{"compound": "YGaSi", "space_group": "I41md", "method": "DFT (r2SCAN)", "worst-axis ρ_0λ [×10⁻¹⁶ Ω m²]": 68.0}
{"compound": "tetragonal Hf3Co2Rh", "space_group": "P4/mmm", "method": "DFT (r2SCAN)", "worst-axis ρ_0λ [×10⁻¹⁶ Ω m²]": 26.0, "spin polarisation of the current [%]": 26}
{"compound": "orthorhombic MgCrN2", "space_group": "Pna2_1", "method": "DFT (r2SCAN)", "worst-axis ρ_0λ [×10⁻¹⁶ Ω m²]": 189, "spin polarisation of the current [%]": 100}
{"compound": "orthorhombic BaRuN3", "space_group": "Cmcm", "method": "DFT (r2SCAN)", "worst-axis ρ_0λ [×10⁻¹⁶ Ω m²]": 188}